First-principles data

Hf1 Na2 O7 Si2 (P-1), Hf-site vacancy | r2SCAN with HSE06 band edges | number of unpaired electrons (q = 0): 2 | number of unpaired electrons (q = -1): 1 | number of unpaired electrons (q = -3): 1 | number of unpaired electrons (q = -4): 0.00
P1 S1 Y1 (Pnma), P-site vacancy | r2SCAN with HSE06 band edges | number of unpaired electrons (q = +1): 0.00 | number of unpaired electrons (q = 0): 1 | number of unpaired electrons (q = -1): 0.00
silver molybdenum oxide Ag6Mo10O33 (P-1), substitutional S impurity at the O site, on the 2i (0.04, 0.62, 0.63) site | r2SCAN with HSE06 band edges (remark: further charges may be stable) | number of unpaired electrons (q = +2): 0.00 | number of unpaired electrons (q = +1): 1 | number of unpaired electrons (q = 0): 0.00
hexagonal CsCdBr3, Cs antisite on the Cd site | r2SCAN+rVV10 with HSE06 band edges (remark: further charges may be stable) | number of unpaired electrons (q = 0): 1 | number of unpaired electrons (q = -1): 0.00
calcium yttrium zirconium oxide CaY2ZrO6 (R3), O-site vacancy, 9b site (0.06, 0.67, 0.27) | r2SCAN with HSE06 band edges (remark: further charges may be stable) | number of unpaired electrons (q = +2): 0.00 | number of unpaired electrons (q = +1): 1 | number of unpaired electrons (q = 0): 0.00 | number of unpaired electrons (q = -1): 1
ordered Hg0.5Cd0.5O (C2/m), substitutional F impurity at the O site | r2SCAN with HSE06 band edges (remark: further charges may be stable; The perfect crystal gains by a distortion that a defect or a carrier set off in another calculation, so it is probably unstable at 0 K, and these numbers are for the undistorted form) | number of unpaired electrons (q = +1): 0.00 | number of unpaired electrons (q = 0): 1
anatase TiO2 (I41/amd), Ti self-interstitial | r2SCAN with HSE06 band edges (remark: further charges may be stable) | number of unpaired electrons (q = +4): 0.00 | number of unpaired electrons (q = +3): 1
chalcopyrite CdGeP2 (I-42d), Ge on Cd's site | r2SCAN with HSE06 band edges | number of unpaired electrons (q = +2): 0.00 | number of unpaired electrons (q = +1): 1 | number of unpaired electrons (q = 0): 0.00
cubic perovskite CsCaF3 (Pm-3m), Ca on Cs's site | r2SCAN with HSE06 band edges | number of unpaired electrons (q = +1): 0.00 | number of unpaired electrons (q = 0): 1 | number of unpaired electrons (q = -1): 0.00
Cl2 O2 W1 (Pmc21), Cl self-interstitial | r2SCAN+rVV10 with HSE06 band edges (remark: further charges may be stable) | number of unpaired electrons (q = +1): 0.00 | number of unpaired electrons (q = 0): 1 | number of unpaired electrons (q = -1): 0.00
half-Heusler HoPdBi, Bi-site vacancy | r2SCAN with HSE06 band edges | number of unpaired electrons (q = +1): 0.00 | number of unpaired electrons (q = 0): 1
parawollastonite (CaSiO3) (P21/c), Ca-site vacancy, 4e (0.03, 0.12, 0.25) | r2SCAN with HSE06 band edges | number of unpaired electrons (q = +2): 0.00 | number of unpaired electrons (q = +1): 1 | number of unpaired electrons (q = 0): 0.00 | number of unpaired electrons (q = -1): 1 | number of unpaired electrons (q = -2): 0.00